| Formula | Symmetry | Theory | Result |
|---|---|---|---|
| indium gallium phosphide (InGaP2) | P3m1, #156 | DFT-LDA | unit cell volume (4 atoms) 89.13 Å³; volume per atom 22.28 Å³ |
| TlNO2 (thallous nitrite) | P3121, #152 | HSE06 hybrid DFT | unit cell volume (12 atoms) 211.6 Å³; volume per atom 17.63 Å³ |
| GeSi5 | I-4m2, #119 | PET-OMat-S (machine-learned potential) | unit cell volume 250.6 Å³; number of atoms in the cell 12 |
| Ta11WB6 | Cm | r2SCAN meta-GGA | unit cell volume 484.2 Å³; number of atoms in the cell 36 |
| tin silicide (SnSi5) | R32, #155 | GAM | unit cell volume (hexagonal axes) 794.0 Å³; number of atoms in the cell 36 |
| cobalt nickel germanide (CoNiGe2) | Pmc21, #26 | DFT-LDA | unit cell volume 100.4 Å³; number of atoms in the cell 8; volume per atom 12.55 Å³ |
| Nb-W-Rh compound Nb6WRh | I4/mmm, #139 | PET-OMAD-S (machine-learned potential) | unit cell volume 268.7 Å³; number of formula units Z 2 |
| potassium gold silicide (KAuSi2) | P4/mmm, #123 | DFT (PBEsol) | unit cell volume 163.3 Å³; number of formula units Z 1 |
| TiCl2 | Fm-3m | r2SCAN meta-GGA | unit cell volume 246.4 Å³; number of atoms in the cell 12; volume per atom 20.53 Å³ |
| RbAlO2 (rubidium aluminate) | I-42d, #122 | HSE06 hybrid DFT | unit cell volume 248.5 Å³; number of atoms in the cell 16 |
| Cd2SeS | P3m1, #156 | r²SCAN+rVV10 | unit cell volume 106.7 Å³; number of formula units Z 1 |
| LaCuOS (lanthanum copper oxysulfide) | P4/nmm, #129 | DFT (PBE) | unit cell volume 136.6 Å³; number of atoms in the cell 8 |
| RbCuFeF6 | P1 | r2SCAN meta-GGA | unit cell volume 277.0 Å³; number of atoms in the cell 18; volume per atom 15.39 Å³ |
| RbLiPt | P63/mmc | r2SCAN meta-GGA | unit cell volume (6 atoms) 160.9 Å³; volume per atom 26.81 Å³ |
| Mg-Ag-Cd compound MgAg2Cd | Fm-3m, #225 | PET-OMAD-S (machine-learned potential) | unit cell volume 285.1 Å³; number of formula units Z 4 |
| Ta3MoGeP3 | Amm2, #38 | DFT (PBEsol) | unit cell volume (16 atoms) 248.3 Å³ |
| Ti2VZn | Cmmm | DFT (PBEsol) | unit cell volume (Z = 2) 118.7 Å³; volume per atom 14.84 Å³ |
| strontium phosphide (SrP3) | C2/m, #12 | r2SCAN meta-GGA | unit cell volume 717.1 Å³; number of formula units Z 8 |
| TlCl | Pm-3m | MACE-MPA-0 (machine-learned potential) | unit cell volume 59.07 Å³; number of atoms in the cell 2; volume per atom 29.53 Å³ |
| Hg2Zn2TeSe3 | Fmm2 | PET-OMat-S (machine-learned potential) | unit cell volume (32 atoms) 911.5 Å³; volume per atom 28.48 Å³ |
| K2Nb6P3S6 | P-62m | r2SCAN meta-GGA | unit cell volume (17 atoms) 334.7 Å³ |
| yttrium silver palladium oxide (YAg3PdO4) | Pnma, #62 | r²SCAN+rVV10 | unit cell volume 526.7 Å³; number of atoms in the cell 36 |
| Eu-Os-Tl compound Eu2Os3Tl10 | P4/mbm, #127 | PBE+U | unit cell volume (30 atoms) 736.8 Å³ |
| scandium gallium nitride (Sc4GaN5) | C2/m, #12 | DFT (PBEsol) | unit cell volume 216.7 Å³; number of atoms in the cell 20 |
| CdTeSe2 | C2/m, #12 | SevenNet-0 (machine-learned potential) | unit cell volume 223.3 Å³; number of atoms in the cell 8; volume per atom 27.91 Å³ |
| Cd10SSeTe8 | C2/m, #12 | PET-OMat-S (machine-learned potential) | unit cell volume 1111 Å³; number of formula units Z 2; volume per atom 27.77 Å³ |
| rutile tin(IV) oxide | P42/mnm, #136 | MS2 | unit cell volume 72.73 Å³; number of atoms in the cell 6; volume per atom 12.12 Å³ |
| MoC | F-43m | LDA+SOC | unit cell volume (Z = 4) 98.60 Å³; volume per atom 12.32 Å³ |
| sodium magnesium arsenide (NaMgAs) | P4/nmm, #129 | BEEF-vdW | unit cell volume (Z = 2) 140.2 Å³ |
| calcium mercury fluoride (CaHgF4) | Cmmm, #65 | DFT (PBEsol) | unit cell volume (Z = 2) 195.3 Å³ |
| RbV3P5O19 | P1, #1 | PBE+U | unit cell volume (28 atoms) 406.6 Å³; volume per atom 14.52 Å³ |
| Kr | Fm-3m | rVV10 | unit cell volume 169.8 Å³; number of atoms in the cell 4 |